First-principles data

Q: What does r2SCAN give for Y3PtCu3 intermetallic (space group Imm2, No. 44)?
A: The ΔE_hull is 80 meV/atom, the atomisation energy per atom is 4.75 eV/atom, the DOS at the Fermi level is 0.73 per eV per atom, the bare Sommerfeld coefficient is 12.04 mJ/(mol K²), the crystal density is 7.45 g/cm³ and the DFT+SOC formation energy is -0.497 eV/atom.